compound & symmetry & functional & result \\
\hline
trigonal HfSnS$_2$Te$_2$ & #156 & optB88-vdW & cell volume 169.6 Å³; number of atoms in the cell 6 \\
ZnSc$_2$S$_4$ thiospinel & - & RPBE & conventional cell volume (Z = 8) 1211 Å³ \\
tetragonal MgCdZn$_2$Se$_4$ & #121 & r2SCAN+D3(BJ)-ATM & volume of the unit cell 395.7 Å³; number of atoms in the cell 16 \\
wurtzite AlSb & P63mc & DFT-r2SCAN & conventional cell volume 117.9 Å³; number of formula units Z 2; volume per atom 29.47 Å³ \\
trigonal SrCa$_2$N$_2$ & #164 & SevenNet-l3i5 (machine-learned potential) & unit cell volume 94.30 Å³; number of atoms in the cell 5; volume per atom 18.86 Å³ \\
γ-TiCu & #129 & EAM (force field) & volume of the conventional unit cell 59.39 Å³; number of atoms in the cell 4 \\
SnGeSeTe & P4mm & DFT-PBEsol & cell volume 108.4 Å³; number of formula units Z 1 \\
orthorhombic Pt$_2$Ge$_3$SeTe$_4$ & #44 & DFT-HSE06 & volume of the unit cell 458.2 Å³; number of formula units Z 2 \\